Computed values

Compound & Symmetry & Functional & Result \\
\hline
K3LuV2O8 & P-3m1 & r²SCAN & mean Bader charge (K) 0.87 e; mean Bader charge (Lu) 2.25 e; mean Bader charge (V) 2.24 e; mean Bader charge (O) -1.17 e \\
AuS2Br2 & P-1 & r2SCAN+rVV10 & mean Bader charge (Au) 0.46 e; mean Bader charge (S) 0.02 e; mean Bader charge (Br) -0.25 e \\
PtSi & Cmcm & r²SCAN & mean Bader charge (Pt) -1.45 e; mean Bader charge (Si) 1.45 e \\
Pd3RhSe8 & R-3m & r2SCAN+rVV10 & mean Bader charge (Pd) 0.30 e; mean Bader charge (Rh) 0.34 e; mean Bader charge (Se) -0.16 e \\
Mn2O(PO4) & C2/c & r2SCAN+U & mean Bader charge (Mn) 1.73 e; mean Bader charge (P) 3.88 e; mean Bader charge (O) -1.47 e \\
Re4Ge7 & P-4c2 & r²SCAN & mean Bader charge (Re) -0.14 e; mean Bader charge (Ge) 0.08 e \\
CaScF5 & Immm & r²SCAN & mean Bader charge (Ca) 1.72 e; mean Bader charge (Sc) 2.26 e; mean Bader charge (F) -0.80 e \\
Y2ScPd9 & P4/mmm & r²SCAN & mean Bader charge (Y) 1.73 e; mean Bader charge (Sc) 1.67 e; mean Bader charge (Pd) -0.57 e \\